Simulation summary

When HfTiNi4 [F-43m] is calculated with HSE06 hybrid DFT, the unit-cell volume is 309.2 Å³, the number of formula units Z is 4 and the volume per atom is 12.89 Å³.

We ran r2SCAN meta-GGA on Sc4CS4 [C2/m] and found that its unit-cell volume is 330.5 Å³, its number of atoms in the cell is 18 and its volume per atom is 18.36 Å³.